Calculated properties

1. delafossite CuScO2 (R-3m), electrons: r2SCAN + spin-orbit coupling maximum S²σ/τ at 300 K 17 ×10¹⁰ W/(m K² s), maximum S²σ/τ at 600 K 52 ×10¹⁰ W/(m K² s), maximum S²σ/τ at 900 K 89 ×10¹⁰ W/(m K² s)
2. PaCdKCl6 (P-31c): r2SCAN+rVV10 E_above_hull 157 meV per atom, cohesive energy 3.78 eV atom⁻¹, theoretical density 3.56 g/cm³, energy of formation including the spin-orbit interaction -1.886 eV atom⁻¹
3. LaYTe3 (Pnma): r2SCAN+rVV10 electron occupation of the 5d subshell per lanthanum atom 1.9, electron occupation of the 4f subshell per lanthanum atom 0.2, band center ε_4f − E_VBM of occupied La states -1.66 eV, electron occupation of the 4d subshell per yttrium atom 1.8, electron occupation of the 5s subshell per tellurium atom 1.7, band center ε_5s − E_VBM of occupied Te states -10.69 eV
4. Cd2HgO3 (R-3m): r2SCAN shifted to the HSE06 gap static index of refraction (electronic only) 2.29, ε_∞ 5.26, n(589 nm) 2.40, double refraction at long wavelengths 0.240, optical anisotropy Δn (589 nm) 0.327, threshold energy for direct absorption of 1 per micrometer 1.53 eV